Simulation summary

## monoclinic Ti2I3Br3 (Pm, #6)
r2SCAN+U+rVV10 results
net moment per formula unit: 0.00 μB

## monoclinic BiAl7C32N16H32Br24 (C2, #5)
r2SCAN+D4 results
net moment per formula unit: 0.00 μB